* monoclinic Ca-Al-Sn compound Ca₂AlSn₂ (space group C2/m, no. 12): r2SCAN meta-GGA resistivity times mean free path along worst axis 54.0 ×10⁻¹⁶ Ω m²
* tetragonal Y-Ta-Ga compound YTa₂Ga₂ (space group I4/mmm, no. 139): r2SCAN meta-GGA resistivity times mean free path along worst axis 12.0 ×10⁻¹⁶ Ω m²
* monoclinic PdRhSe₄ (palladium rhodium selenide) (space group P2/m, no. 10): r²SCAN+rVV10 resistivity times mean free path along worst axis 32.2 ×10⁻¹⁶ Ω m²
* Y2ScMg8 (space group C2/m): r2SCAN meta-GGA resistivity times mean free path along worst axis 27.9 ×10⁻¹⁶ Ω m²
* tetragonal V-Ga compound V₄Ga₃ (space group I4/mmm, no. 139): r2SCAN meta-GGA resistivity times mean free path along worst axis 311 ×10⁻¹⁶ Ω m²
* rhombohedral Ca-Ir-Ga compound CaIr₆Ga₁₂ (space group R3̄m, no. 166): r2SCAN meta-GGA resistivity times mean free path along worst axis 25.3 ×10⁻¹⁶ Ω m²
* trigonal LiLuCu₂As₂ (lithium lutetium copper arsenide) (space group P3̄m1, no. 164): r2SCAN meta-GGA resistivity times mean free path along worst axis 134 ×10⁻¹⁶ Ω m²
* tetragonal Co-Zn-Ga compound Co₂ZnGa (space group P4/mmm, no. 123): r2SCAN meta-GGA resistivity times mean free path along worst axis 13.0 ×10⁻¹⁶ Ω m²